Computed values

Cu2CoSiS4 [I-42m] was studied in r²SCAN, where its electric field gradient Vzz at Cu equals -1.69 ×10²¹ V/m², its quadrupole asymmetry parameter for copper equals 0.08, its magnitude of the Cu quadrupole coupling constant equals 9.00 MHz, its highest ν_NQR(Cu) equals 4.51 MHz, its electric field gradient Vzz at Co equals 4.96 ×10²¹ V/m² and its quadrupole asymmetry parameter for cobalt equals 0.01.